Calculated properties

DFT-PBEsol gives hexagonal Ca1 H1 Mn1 P1 (P63mc, hexagonal) (lattice parameters set to CaZnPH values) a total magnetic moment per atom of 1.00 μ_B/atom.